Ba2Nb5O9 (001) on top of MgAl2O4 (100) was studied in r2SCAN+rVV10 with HSE06 band edges (remark: this method failed a lab check: a barrier's change between two metals on one substrate), where its Schottky barrier Φ_n equals 1.85 eV and its Schottky barrier Φ_p equals 5.42 eV.

Within r2SCAN with HSE06 band edges, a film of YSi on CdZnTe2 (001) (remark: this method failed a lab check: a barrier's change between two contacts on one III–V crystal; this method failed a lab check: a barrier's change between two nitrides or other such compounds on Si or Ge) is found to have a Schottky barrier Φ_n of 0.93 eV and a Schottky barrier Φ_p of 0.55 eV.

Within r2SCAN+rVV10 with HSE06 band edges, single-layer WSSe (Se side down) supported on CoSi2 (110) (remark: this method failed a lab check: a barrier's change between two contacts, against spectra) is found to have a Schottky barrier Φ_n of 1.01 eV and a Schottky barrier Φ_p of 0.917 eV.

Pnma ZrPtGe(100) on Fm-3m CaO(100) was studied in r2SCAN+rVV10 with HSE06 band edges (remark: this method failed a lab check: a barrier's change between two metals on one substrate), where its Schottky barrier Φ_n equals 0.723 eV and its Schottky barrier Φ_p equals 4.59 eV.

a film of YSi on Si (111), with In segregation was studied in r2SCAN with HSE06 band edges (remark: this method failed its lab check), where its Schottky barrier Φ_n equals 0.53 eV and its Schottky barrier Φ_p equals 0.59 eV.

TbAs (100) on top of monoclinic HfO2 (111) was studied in r2SCAN+rVV10 with HSE06 band edges (remark: this method failed a lab check: a barrier's change between two metals on one substrate; 4f levels left out), where its Schottky barrier Φ_n equals 1.53 eV and its Schottky barrier Φ_p equals 4.13 eV.

a film of Pd (001) on Al2O3 (01−12) (corundum type) was studied in r2SCAN+rVV10 with HSE06 band edges, where its Schottky barrier Φ_n equals 4.62 eV.

Within r2SCAN+rVV10 with HSE06 band edges, δ-NbN (100) on top of InI (010) (remark: this method failed a lab check: a barrier's change between two metals on one substrate) is found to have a Schottky barrier Φ_n of -0.12 eV and a Schottky barrier Φ_p of 1.54 eV.

Within r2SCAN with hybrid band edges, amorphous Ta2Zr2O9 on Si (remark: a learned potential made the glass; this method failed its lab check) is found to have a conduction band discontinuity ΔE_c (positive if higher in Ta2Zr2O9) of 0.80 eV and a valence band discontinuity ΔE_v (positive if higher in Si) of 3.636 eV.

a film of NiP3 on AlGaN2 (000-1) was studied in r2SCAN with HSE06 band edges (remark: this method failed its lab check), where its Schottky barrier Φ_n equals 1.70 eV and its Schottky barrier Φ_p equals 2.48 eV.

a film of TiAl2 on Si (111) was studied in r2SCAN with HSE06 band edges (remark: this method failed its lab check), where its Schottky barrier Φ_n equals 0.26 eV and its Schottky barrier Φ_p equals 0.85 eV.

Within r2SCAN+rVV10 with HSE06 band edges, NiAl (110) on top of LaCrO3 (100) (remark: this method failed a lab check: a barrier's change between two metals on one substrate) is found to have a Schottky barrier Φ_n of 2.12 eV and a Schottky barrier Φ_p of 2.29 eV.

Within r2SCAN+rVV10 with HSE06 band edges, V3Sb (100) on top of Cs2S3 (010) (remark: this method failed a lab check: a barrier's change between two metals on one substrate) is found to have a Schottky barrier Φ_n of 1.38 eV and a Schottky barrier Φ_p of 1.03 eV.

a film of Pb on SiGe (001) was studied in r2SCAN with HSE06 band edges, where its Schottky barrier Φ_n equals 0.867 eV and its Schottky barrier Φ_p equals 0.168 eV.

Sb (0001) on top of SnO (001) was studied in r2SCAN+rVV10 with HSE06 band edges (remark: this method failed a lab check: a barrier's change between two metals on one substrate), where its Schottky barrier Φ_n equals -0.104 eV and its Schottky barrier Φ_p equals 0.346 eV.

Within r2SCAN+rVV10 with HSE06 band edges, TaC (100) on top of SrIn2O4 (001) (remark: this method failed a lab check: a barrier's change between two metals on one substrate) is found to have a Schottky barrier Φ_n of -0.08 eV and a Schottky barrier Φ_p of 3.57 eV.

Within r2SCAN+rVV10 with HSE06 band edges, TiN (100) on top of GaP (110) (remark: this method failed a lab check: a barrier's change between two metals on one substrate) is found to have a Schottky barrier Φ_n of 1.04 eV and a Schottky barrier Φ_p of 1.17 eV.

a-GaO1.29N0.14 in contact with GaAs was studied in r2SCAN with hybrid band edges (remark: a learned potential made the glass; this method failed its lab check), where its conduction band discontinuity ΔE_c (positive if higher in GaO1.29N0.14) equals -0.287 eV and its valence band discontinuity ΔE_v (positive if higher in GaAs) equals 3.343 eV.

a film of Ta (110) on rutile-structured MgF2 (101) was studied in r2SCAN+rVV10 with HSE06 band edges, where its Schottky barrier Φ_n equals 2.81 eV.

Ir(001) on MgCO3(10−14) (calcite structure) was studied in r2SCAN+rVV10 with HSE06 band edges, where its Schottky barrier Φ_n equals 3.22 eV.

Within r2SCAN with HSE06 band edges, a film of ScGa on GaN (000-1) (remark: this method failed its lab check) is found to have a Schottky barrier Φ_n of 0.91 eV and a Schottky barrier Φ_p of 2.25 eV.

Fm-3m Pt(111) on Pnna BiTaO4(010) was studied in r2SCAN+rVV10 with HSE06 band edges (remark: this method failed a lab check: a barrier's change between two metals on one substrate), where its Schottky barrier Φ_n equals 2.61 eV and its Schottky barrier Φ_p equals 1.60 eV.

Ti2AlN (0001) on top of BaHI (001) was studied in r2SCAN+rVV10 with HSE06 band edges (remark: this method failed a lab check: a barrier's change between two metals on one substrate), where its Schottky barrier Φ_n equals 0.874 eV and its Schottky barrier Φ_p equals 2.62 eV.

Hf5Si3 on 6H-SiC(0001) was studied in r2SCAN with HSE06 band edges (remark: this method failed its lab check), where its Schottky barrier Φ_n equals 0.70 eV and its Schottky barrier Φ_p equals 2.21 eV.